We ran r²SCAN shifted to the HSE06 gap on trigonal KPuF6 in P-31c and found that its refractive index at 589 nm (across c) is 1.47 and its refractive index at 589 nm (along c) is 1.49.
When trigonal CaAcPuO6 in P-31c is calculated with r²SCAN shifted to the HSE06 gap, the refractive index at 589 nm (across c) is 2.23 and the refractive index at 589 nm (along c) is 2.16.
When Ca8AuAs5 in I-4 is calculated with r²SCAN shifted to the HSE06 gap with spin–orbit coupling, the refractive index at 589 nm (across c) is 3.87 and the refractive index at 589 nm (along c) is 3.83.
When orthorhombic Ca3Mn2O7 in Cmc21 is calculated with r²SCAN+U shifted to the HSE06 gap, the refractive index at 589 nm (along a) is 2.46, the refractive index at 589 nm (along b) is 2.54 and the refractive index at 589 nm (along c) is 2.53.
When chloropyromorphite (lead chlorophosphate) is calculated with r²SCAN shifted to the HSE06 gap with spin–orbit coupling, the refractive index at 589 nm (across c) is 2.09 and the refractive index at 589 nm (along c) is 2.10. In experiments on it, the refractive index is 2.058 (pyromorphite, at 589 nm, in the basal plane, natural mineral) and the refractive index is 2.0488 (pyromorphite, at 589 nm, along c).
We ran r²SCAN+rVV10 shifted to the HSE06 gap on monoclinic RbCuInCl6 in C2 and found that its refractive index at 589 nm (at 41° from c) is 1.66, its refractive index at 589 nm (at 46° from a) is 1.75 and its refractive index at 589 nm (along b) is 1.78.
When triclinic BaNiCo2F8 in P-1 is calculated with r²SCAN+U shifted to the HSE06 gap, the refractive index at 589 nm (at 50° from b) is 1.52, the refractive index at 589 nm (at 42° from a) is 1.54 and the refractive index at 589 nm (at 32° from c) is 1.56.
When orthorhombic CsLaMgTe3 in Cmcm is calculated with r²SCAN+rVV10 shifted to the HSE06 gap, the refractive index at 589 nm (along a) is 2.68, the refractive index at 589 nm (along b) is 2.48 and the refractive index at 589 nm (along c) is 2.63.
We ran r²SCAN+rVV10 shifted to the HSE06 gap on hexagonal Te2Se in P63mc and found that its refractive index at 589 nm (across c) is 5.67 and its refractive index at 589 nm (along c) is 8.24.
When orthorhombic LaZn3As3 in Ama2 is calculated with r²SCAN shifted to the HSE06 gap, the refractive index at 589 nm (along a) is 4.76, the refractive index at 589 nm (along b) is 4.34 and the refractive index at 589 nm (along c) is 4.55.
When monoclinic C13H22O2 in Cc is calculated with r²SCAN+rVV10 shifted to the HSE06 gap, the refractive index at 589 nm (along b) is 1.63, the refractive index at 589 nm (at 46° from a) is 1.64 and the refractive index at 589 nm (at 19° from c) is 1.74.
We ran r²SCAN+rVV10 shifted to the HSE06 gap on tetragonal K2ZrI2Cl4 in I4/mmm and found that its refractive index at 589 nm (across c) is 1.93 and its refractive index at 589 nm (along c) is 2.04.